formula & symmetry & method & result \\
\hline
Mn2NbO7P & #8 & r2SCAN+U & principal EFG component Vzz at the Mn site -5.94 ×10²¹ V/m²; η of the EFG at Mn 0.61; magnitude of the Mn quadrupole coupling constant 47.4 MHz; highest nuclear quadrupole resonance frequency of manganese 13.4 MHz; principal EFG component Vzz at the Nb site 8.69 ×10²¹ V/m²; η of the EFG at Nb 0.99 \\
CrLaN2 & #152 & PBEsol & cell volume per atom 14.0 Å3/atom \\